Sc(NH₃)Br₃ (P1̄) was studied in r2SCAN+rVV10, where its shear modulus G equals 6.0 GPa, its Young's modulus equals 15.8 GPa, its Poisson's coefficient ν equals 0.32, its crystallographic density Dx equals 3.28 g/cm3, its bulk modulus equals 13.6 GPa and its universal anisotropy index A^U equals 3.4. Ca₅Sn₄ (C2/m) was studied in DFT (r2SCAN), where its shear modulus G equals 25.7 GPa, its Young's modulus equals 63.2 GPa, its Poisson's coefficient ν equals 0.23, its crystallographic density Dx equals 4.03 g/cm3, its bulk modulus equals 38.8 GPa and its universal anisotropy index A^U equals 0.43. Within r2SCAN+rVV10, ordered LaTe₀.₇₅S₀.₂₅ (R3̄m) is found to have a shear modulus G of 29 GPa and a Young's modulus of 76 GPa. Within DFT (r2SCAN), YMg₃Zn (P2₁/m) is found to have a shear modulus G of 25.2 GPa, a Young's modulus of 64.3 GPa, a Poisson's coefficient ν of 0.28, a crystallographic density Dx of 3.28 g/cm3, a bulk modulus of 47.9 GPa and a universal anisotropy index A^U of 5.4. Within DFT (r2SCAN), Ba₃Mg₂In (Cmmm) is found to have a shear modulus G of 11.0 GPa, a Young's modulus of 27.6 GPa, a Poisson's coefficient ν of 0.26, a crystallographic density Dx of 3.92 g/cm3, a bulk modulus of 18.9 GPa and a universal anisotropy index A^U of 3.2. Ho₂Cr₂C₃ (C2/m) was studied in DFT (r2SCAN), where its shear modulus G equals 80.4 GPa, its Young's modulus equals 206 GPa, its Poisson's coefficient ν equals 0.28, its crystallographic density Dx equals 8.42 g/cm3, its bulk modulus equals 159 GPa and its universal anisotropy index A^U equals 0.60. Within r2SCAN+rVV10, Sc₅SbTe₅ (C2/m) is found to have a shear modulus G of 38 GPa and a Young's modulus of 94 GPa. Within DFT (r2SCAN), Tb₄IrIn (F4̄3m) is found to have a shear modulus G of 32.1 GPa, a Young's modulus of 83.5 GPa, a Poisson's coefficient ν of 0.30, a crystallographic density Dx of 9.82 g/cm3, a bulk modulus of 69.2 GPa and a universal anisotropy index A^U of 0.02.